- Co2PdTe3 [P2_1/m]: r2SCAN+rVV10 nearest-neighbour Co–Co distance 2.50 Å, nearest-neighbour Co–Te distance 2.51 Å, nearest-neighbour Co–Pd distance 2.71 Å
- Sc4Ir2Zn [R-3m]: DFT (r2SCAN) nearest-neighbour Sc–Ir distance 2.71 Å, nearest-neighbour Sc–Zn distance 2.84 Å
- Co2NbSe3 [P2_1/m]: r2SCAN+rVV10 nearest-neighbour Co–Se distance 2.39 Å, nearest-neighbour Nb–Se distance 2.52 Å
- C17H13IN2O2Pd [P-1]: r2SCAN+rVV10 nearest-neighbour H–O distance 1.00 Å, nearest-neighbour H–C distance 1.08 Å, nearest-neighbour C–O distance 1.24 Å, nearest-neighbour N–C distance 1.34 Å, nearest-neighbour C–C distance 1.38 Å, nearest-neighbour Pd–C distance 1.96 Å
- HfTa2Fe3 [P4/mmm]: DFT (r2SCAN) nearest-neighbour Ta–Fe distance 2.60 Å, nearest-neighbour Hf–Fe distance 2.78 Å
- Cs2LiRuI6 [P-3m1]: r2SCAN+rVV10 nearest-neighbour Ru–I distance 2.73 Å, nearest-neighbour Li–I distance 2.90 Å, nearest-neighbour Cs–I distance 4.00 Å
- Au5Bi2 [C2/m]: DFT (r2SCAN) nearest-neighbour Au–Au distance 2.77 Å, nearest-neighbour Au–Bi distance 2.93 Å
- Na2FeGeCl6 [P1]: r2SCAN+U nearest-neighbour Fe–Cl distance 2.41 Å, nearest-neighbour Ge–Cl distance 2.52 Å, nearest-neighbour Na–Cl distance 2.72 Å
- La6Fe2In [Immm]: DFT (r2SCAN) nearest-neighbour Fe–Fe distance 2.28 Å, nearest-neighbour La–Fe distance 2.98 Å, nearest-neighbour La–In distance 3.28 Å
- CsRbK2OI2 [I4mm]: r2SCAN+rVV10 nearest-neighbour K–O distance 2.68 Å, nearest-neighbour Rb–O distance 2.68 Å, nearest-neighbour Cs–O distance 2.76 Å, nearest-neighbour K–I distance 3.64 Å
- ScNiPdAl [F-43m]: DFT (r2SCAN) nearest-neighbour Ni–Al distance 2.68 Å, nearest-neighbour Sc–Ni distance 2.68 Å, nearest-neighbour Sc–Pd distance 2.68 Å
- Ba3Ti3O6(BO3)2 [P-62m]: DFT (r2SCAN) nearest-neighbour B–O distance 1.37 Å, nearest-neighbour Ti–O distance 1.88 Å, nearest-neighbour Ba–O distance 2.71 Å
- Nb2PdSe2S4 [C2/m]: r2SCAN+rVV10 nearest-neighbour Pd–S distance 2.34 Å, nearest-neighbour Pd–Se distance 2.45 Å, nearest-neighbour Nb–S distance 2.49 Å
- Hf4PdCuP2 [Pm]: DFT (r2SCAN) nearest-neighbour Cu–P distance 2.34 Å, nearest-neighbour Pd–P distance 2.46 Å, nearest-neighbour Hf–P distance 2.62 Å
- TlNpH2Br8 [P-1]: r2SCAN+rVV10 nearest-neighbour H–Br distance 1.45 Å, nearest-neighbour Np–Br distance 2.68 Å, nearest-neighbour Tl–Br distance 3.22 Å
- SmZn3 [Pnma]: DFT (r2SCAN) nearest-neighbour Zn–Zn distance 2.55 Å, nearest-neighbour Sm–Zn distance 3.02 Å
- CoNi7 [Fm-3m]: DFT (r2SCAN) nearest-neighbour Co–Ni distance 2.46 Å, nearest-neighbour Ni–Ni distance 2.46 Å
- CsMg4Sb2As [P4/mmm]: r2SCAN+rVV10 nearest-neighbour Mg–Sb distance 2.79 Å, nearest-neighbour Mg–As distance 2.85 Å, nearest-neighbour Cs–Sb distance 4.02 Å
- AuGaSb [P-1]: DFT (r2SCAN) nearest-neighbour Ga–Ga distance 2.53 Å, nearest-neighbour Au–Ga distance 2.61 Å, nearest-neighbour Au–Sb distance 2.72 Å
- CaLaNi4 [F-43m]: DFT (r2SCAN) nearest-neighbour Ni–Ni distance 2.54 Å, nearest-neighbour Ca–Ni distance 2.99 Å, nearest-neighbour La–Ni distance 2.99 Å
- BaEu2PtO5 [P-4b2]: DFT (r2SCAN) nearest-neighbour Pt–O distance 1.99 Å, nearest-neighbour Eu–O distance 2.27 Å, nearest-neighbour Ba–O distance 2.95 Å
- WMo2Te6 [P-6m2]: r2SCAN+rVV10 nearest-neighbour Mo–Te distance 2.72 Å, nearest-neighbour W–Te distance 2.72 Å
- Ni2VSe3 [P2_1/m]: r2SCAN+rVV10 nearest-neighbour Ni–Se distance 2.31 Å, nearest-neighbour V–Se distance 2.40 Å
- AgMg3(CO3)4 [C2]: DFT (r2SCAN) nearest-neighbour C–O distance 1.26 Å, nearest-neighbour Mg–O distance 2.02 Å, nearest-neighbour Ag–O distance 2.27 Å
- Fr4IBr3 [Cmmm]: r2SCAN+rVV10 nearest-neighbour Fr–Br distance 3.65 Å, nearest-neighbour Fr–I distance 3.83 Å
- W2Co3Ir3 [Pm]: DFT (r2SCAN) nearest-neighbour W–Ir distance 2.58 Å, nearest-neighbour Co–Co distance 2.59 Å, nearest-neighbour Co–Ir distance 2.59 Å
- ScTaPt4 [C2/m]: DFT (r2SCAN) nearest-neighbour Ta–Pt distance 2.77 Å, nearest-neighbour Sc–Pt distance 2.82 Å
- Ca3Cu3Zn [Cmcm]: DFT (r2SCAN) nearest-neighbour Cu–Zn distance 2.49 Å, nearest-neighbour Cu–Cu distance 2.54 Å, nearest-neighbour Ca–Cu distance 2.92 Å
- Ag6InO8Cl [Fm-3m]: DFT (r2SCAN) nearest-neighbour Ag–O distance 2.07 Å, nearest-neighbour In–O distance 2.32 Å, nearest-neighbour Ag–Cl distance 3.47 Å
- TaRh3Zn2 [P4/mmm]: DFT (r2SCAN) nearest-neighbour Rh–Zn distance 2.60 Å, nearest-neighbour Ta–Rh distance 2.66 Å
- magnesium phosphide [P4_2/nmc]: DFT (r2SCAN) nearest-neighbour Mg–P distance 2.48 Å
- MoCoGa [I4mm]: DFT (r2SCAN) nearest-neighbour Co–Ga distance 2.47 Å, nearest-neighbour Mo–Co distance 2.57 Å